Simulation summary

In the lab, VO2 (phase not stated) shows a band gap of 0.6 eV (insulating phase).
Task: estimate the PBEsol+DMFT at 600 K, paramagnetic result for orthorhombic vanadium(IV) oxide in #74 (double counting: following, kelvin: 600).
Answer: paramagnet's gap by DMFT 0.0 eV, mass enhancement by DMFT 4.8, electronic heat capacity coefficient γ by DMFT, per formula unit 81.7 mJ/(mol K²), paramagnet's largest lasting local moment along one axis by DMFT 0.9 μB and largest instantaneous local moment along one axis by DMFT 1.56 μB

Task: estimate the PBEsol+DMFT at 600 K with a fixed double counting, paramagnetic result for orthorhombic Mn₂Os in #62 (double counting: fixed, kelvin: 600).
Answer: paramagnet's gap by DMFT 0.0 eV, paramagnet's largest lasting local moment along one axis by DMFT 2.1 μB and largest instantaneous local moment along one axis by DMFT 2.87 μB

Q: What does PBEsol+DMFT at 600 K with a fixed double counting, paramagnetic give for orthorhombic FeMnPt₂ in #47 (double counting: fixed, kelvin: 600)?
A: The paramagnet's gap by DMFT is 0.0 eV, the paramagnet's largest lasting local moment along one axis by DMFT is 3.8 μB and the largest instantaneous local moment along one axis by DMFT is 3.96 μB.

Task: estimate the PBEsol+DMFT at 600 K with a fixed double counting, paramagnetic result for orthorhombic Fe₄Ge₄Hf₃ in #71 (double counting: fixed, kelvin: 600).
Answer: paramagnet's gap by DMFT 0.0 eV, mass enhancement by DMFT 1.6, electronic heat capacity coefficient γ by DMFT, per formula unit 43.7 mJ/(mol K²), paramagnet's largest lasting local moment along one axis by DMFT 0.6 μB and largest instantaneous local moment along one axis by DMFT 1.82 μB

Q: What does PBEsol+DMFT at 600 K with no U on the anions and a fixed double counting, paramagnetic give for NiNbN2 in C2/m (double counting: fixed, kelvin: 600)?
A: The paramagnet's gap by DMFT is 0.0 eV, the mass enhancement by DMFT is 2.7, the electronic heat capacity coefficient γ by DMFT, per formula unit is 41.4 mJ/(mol K²), the paramagnet's largest lasting local moment along one axis by DMFT is 0.6 μB and the largest instantaneous local moment along one axis by DMFT is 1.55 μB.

Task: estimate the PBEsol+DMFT at 600 K with a fixed double counting, paramagnetic result for TiCoSi in Pnma (double counting: fixed, kelvin: 600).
Answer: paramagnet's gap by DMFT 0.0 eV, mass enhancement by DMFT 1.3, electronic heat capacity coefficient γ by DMFT, per formula unit 8.9 mJ/(mol K²), paramagnet's largest lasting local moment along one axis by DMFT 0.2 μB and largest instantaneous local moment along one axis by DMFT 1.62 μB

Q: What does PBEsol+DMFT at 600 K with a fixed double counting, paramagnetic give for orthorhombic FeGe₂Y in #63 (double counting: fixed, kelvin: 600)?
A: The paramagnet's gap by DMFT is 0.0 eV, the mass enhancement by DMFT is 2.5, the electronic heat capacity coefficient γ by DMFT, per formula unit is 27.3 mJ/(mol K²), the paramagnet's largest lasting local moment along one axis by DMFT is 1.4 μB and the largest instantaneous local moment along one axis by DMFT is 2.14 μB.

Q: What does PBEsol+DMFT at 600 K with a fixed double counting, paramagnetic give for tetragonal As₂FeKNi in #119 (double counting: fixed, kelvin: 600)?
A: The paramagnet's gap by DMFT is 0.0 eV, the mass enhancement by DMFT is 2.2, the electronic heat capacity coefficient γ by DMFT, per formula unit is 32.0 mJ/(mol K²), the paramagnet's largest lasting local moment along one axis by DMFT is 1.1 μB and the largest instantaneous local moment along one axis by DMFT is 2.05 μB.